Calculated properties

LaPdCu (C2/m, #12)
functional: DFT-r2SCAN
avg. Im ε_inter for λ from 800 to 2500 nm: 35

Ba2ZnPN (P21/m, #11)
functional: r2SCAN+rVV10 and r2SCAN
frequency of the strongest Raman-active phonon: 542 cm^-1
integrated intensity of the strongest Raman line as a percentage of the total: 18
scattering efficiency of the most intense Raman band: 930 ×10⁻⁹ per cm per sr
spectrally integrated Raman efficiency (all bands): 5300 ×10⁻⁹ per cm per sr
mean ε∞: 7.92

LiNO3 (R-3c), electrons
functional: r2SCAN + spin-orbit coupling
600 K Seebeck coefficient when doped to 1e+18 carriers per cubic centimeter: -792 μV K⁻¹
600 K Seebeck coefficient when doped to 1e+19 carriers per cubic centimeter: -594 μV K⁻¹
600 K Seebeck coefficient when doped to 1e+20 carriers per cubic centimeter: -396 μV K⁻¹
600 K Seebeck coefficient when doped to 1e+21 carriers per cubic centimeter: -200 μV K⁻¹

Ba3Pt2Ga2 (Immm, #71)
functional: DFT-r2SCAN
unscreened intraband plasma energy: 2.90 eV
minimum unscreened plasma energy over polarizations: 1.90 eV
lowest-energy plasmon: 8.94 eV
Q_LSP (−ε′/ε″) at 633 nm: 0.17
solar absorptance αs (opaque): 49 %
daylight transmittance of a 10 nm film: 38 %

YScAsSe (R3m, #160)
functional: DFT-r2SCAN
Sc–As nearest-neighbor distance: 2.67 angstrom
Y–As nearest-neighbor distance: 2.84 angstrom
Sc–Se nearest-neighbor distance: 2.86 angstrom

YbIn2O(BO3)2 (C2, #5)
functional: DFT-HSE06
magnitude of the largest Yb magnetic moment within atomic spheres: 0.39 μ_B

CuGaSn (R-3m)
functional: DFT-r2SCAN
EFG Vzz (Cu): 0.25 ×10²¹ V/m²
EFG asymmetry parameter η at the Cu site: 0.00
absolute value of the nuclear quadrupole coupling constant of copper: 1.31 MHz
highest NQR transition frequency for Cu: 0.656 MHz
EFG Vzz (Ga): -1.90 ×10²¹ V/m²
EFG asymmetry parameter η at the Ga site: 0.00

SrFeF6 (R-3, #148)
functional: DFT-r2SCAN
remark: doubtful: two programs disagree under PBEsol
N(E) within ~0.2 eV of EF: 0.653 states/eV per atom
spin polarisation near the Fermi level: 100 %
maximum atom-resolved spin moment: 3.391 μ_B

TlTbSe2 (R-3m, #166)
functional: DFT-HSE06
Seebeck coefficient at zero doping and 900 K with 1/τ(E) ∝ DOS(E): 926 μV K⁻¹

half-Heusler NbCoGe
functional: DFT-r2SCAN
max. polar LO freq.: 349 cm^-1

Nb3Ru5B2 (P4/mbm, #127)
functional: DFT-r2SCAN
superconducting transition temperature for μ* = 0.10: 1.9 K
superconducting transition temperature for μ* = 0.16: 0.62 K

BaEuZnTe3 (Cmcm, #63)
functional: r2SCAN+rVV10
E_f: -1.51 eV/atom

Y8PtP3Te4 (R-3m, #166)
functional: r2SCAN+rVV10
μ_0M_s: 0.033 T
spin polarization of the density of states at the Fermi level: -2 %

trigonal iron thiogallate
functional: r2SCAN+rVV10
energy of exfoliation: 16.6 meV/Å²
E_exf (no vdW term): 2.71 meV/Å²

GaPuF6 (Fm-3m)
functional: r2SCAN+U
absolute difference between majority- and minority-spin VBM energies: 4.13 eV
energy separation between the spin-up and spin-down conduction band minima: 1.08 eV

Ca3B2N4 (Pnnm), at 300 K
functional: DFT-r2SCAN
median mean free path of heat-carrying phonons: 10 nm
thermal-conductivity-weighted median phonon group velocity: 3.6 km s⁻¹
median τ of heat-carrying phonons: 2.8 ps

ZrTaC (P2/m, #10)
functional: HSEsol
calculated bandgap energy: 0.00 eV

MnSb2O6 (manganese(II) antimonate) (P-31m, #162)
functional: r2SCAN+U
elastic stiffness C11: 293 GPa
elastic stiffness C12: 140 GPa
elastic stiffness C13: 68.8 GPa
elastic stiffness C33: 141 GPa
elastic stiffness C44: 44.3 GPa
elastic stiffness C15: -4.0 GPa

ZrNbMo2Si2 (Pmn21, #31)
functional: PET-MAD-S 1.6 (machine-learned potential)
remark: without LO-TO splitting
ω_max(Γ): 391 cm^-1

rhombohedral Al4C3 (R-3m), Si on C's site, site 3a at 0 0 0, in the growth that favours it most
functional: r2SCAN with HSE06 band edges
defect formation energy E^f for a mid-gap Fermi level: 1.48 eV

C8H20I4N2O2Pb (C2/c, #15)
functional: r2SCAN+rVV10
N–H nearest-neighbor distance: 1.03 angstrom
H–C nearest-neighbor distance: 1.09 angstrom
C–O nearest-neighbor distance: 1.42 angstrom
H–I nearest-neighbor distance: 2.64 angstrom
Pb–I nearest-neighbor distance: 3.19 angstrom

AgMgAsO4 (I-4)
functional: DFT-r2SCAN
elastic stiffness C16: 1.8 GPa

HgP2 (P63/mmc, #194)
functional: r2SCAN + spin-orbit coupling
remark: The undoped crystal's own electrons and holes change the coefficient by 10 μV/K or more up to 10¹⁹ per cm³ at 600 K and up to 10²⁰ at 900 K, and the second set's often at heavier doping and lower temperature too. Those values, of which some even have their sign reversed, hang on the gap, and on giving electrons and holes the same relaxation time. r2SCAN usually makes a gap too narrow. HSE06 gives these bands a gap of 0.27 eV
σaa/τ at zero doping and T = 300 K: 0.0027 ×10¹⁸ per Ω m s
σaa/τ at zero doping and T = 600 K: 0.29 ×10¹⁸ per Ω m s
σaa/τ at zero doping and T = 900 K: 2.1 ×10¹⁸ per Ω m s
intrinsic c-axis conductivity per unit relaxation time (σc/τ) at T = 300 K: 0.0031 ×10¹⁸ per Ω m s
intrinsic c-axis conductivity per unit relaxation time (σc/τ) at T = 600 K: 0.29 ×10¹⁸ per Ω m s
intrinsic c-axis conductivity per unit relaxation time (σc/τ) at T = 900 K: 1.9 ×10¹⁸ per Ω m s

La2CoGeO6 (R-3, #148)
functional: r2SCAN+U shifted to the HSE06 gap
refractive index in the long-wavelength limit: 2.08
electronic contribution to the dielectric constant: 4.33
refractive index n (λ = 589 nm): 2.12
birefringence in the long-wavelength limit: 0.050
birefringence value (Δn) at λ = 589 nm: 0.053
Abbe number: 39